DFT results

formula & symmetry & theory & result & experimental value \\
\hline
SiO$_2$ & #15 & DFT-r2SCAN & energy above hull 9 meV/atom; cohesive energy 6.46 eV/atom; density 2.30 g/cm³ & SiO2 (quartz, P3121): cohesive energy 446 kcal/mol, or 6.45 eV per atom (298 K); SiO2 (α-moganite, C2/c): density 2.59 g/cm³ \\
BaSbSe$_2$F & #2 & r2SCAN+rVV10 & energy above hull 0.0 meV/atom; cohesive energy 4.20 eV/atom; density 5.35 g/cm³; formation energy with spin-orbit coupling -1.939 eV/atom & - \\
ordered Hg$_{0.25}$Cd$_{0.75}$Te & #215 & r2SCAN+rVV10 & energy above hull 4 meV/atom; cohesive energy 2.27 eV/atom; density 6.28 g/cm³; formation energy with spin-orbit coupling -0.422 eV/atom & - \\
SrPb$_2$S$_3$ & #71 & r2SCAN+rVV10 & energy above hull 9 meV/atom; cohesive energy 4.17 eV/atom; density 6.22 g/cm³; formation energy with spin-orbit coupling -1.192 eV/atom & - \\
Ba$_3$CeNp$_2$O$_9$ & #164 & DFT-r2SCAN & energy above hull 40 meV/atom; cohesive energy 6.35 eV/atom; density 7.42 g/cm³; formation energy with spin-orbit coupling -3.379 eV/atom & - \\
ordered ZnGeAs$_{1.5}$P$_{0.5}$ & #5 & DFT-r2SCAN & energy above hull 3 meV/atom; cohesive energy 3.08 eV/atom; density 5.06 g/cm³ & - \\
Mn$_5$O$_9$F & #1 & r2SCAN+U+rVV10 & energy above hull 124 meV/atom; density 4.54 g/cm³ & - \\
Na4TlCl5 & Immm & r2SCAN+rVV10 & energy above hull 43 meV/atom; cohesive energy 3.26 eV/atom; density 3.26 g/cm³; formation energy with spin-orbit coupling -1.901 eV/atom & - \\